rock-salt PdH by r2SCAN0 => isotropic modulus of rigidity 42.6 GPa, orientation-averaged Young's modulus 119 GPa, isotropic Poisson's ratio 0.398, second-order elastic constant C11 222 GPa, second-order elastic constant C12 182 GPa, second-order elastic constant C13 182 GPa
rock-salt AgBr (Fm-3m) by HSE => isotropic modulus of rigidity 9.27 GPa, orientation-averaged Young's modulus 25.7 GPa, isotropic Poisson's ratio 0.387, second-order elastic constant C11 52.5 GPa, second-order elastic constant C12 30.8 GPa, second-order elastic constant C13 30.8 GPa [experimental value: shear modulus = 8.8 GPa, Young's modulus = 25.3 GPa, Poisson's ratio = 0.398 (rock salt, 298 K, Hill average of single-crystal constants, ultrasonic pulse), C11 = 56.3 GPa (rock-salt, single crystal, 300 K), C12 = 33 GPa (single crystal, 293 K, ultrasonic)]